DFT results

DFT-r2SCAN predicts that BaZnAl₃ (space group I4mm) has an ε″ (interband, 3 eV) of 17 and an ε″ (interband, 5 eV) of 5.3.